First-principles data

r2SCAN meta-GGA predicts that MnCoPd (I4mm, #107) has a net moment of 0.00 μB/formula unit.